| formula | space group | method | entropy at 298.15 K [J/(mol K)] | experiment |
|---|---|---|---|---|
| hexagonal beryllium nitride (Be3N2) | P6₃/mmc, hexagonal | DFT-PBEsol | 40.365 | Be3N2 (Ia-3): standard entropy = 8.157 cal/(mol K) (298.15 K) |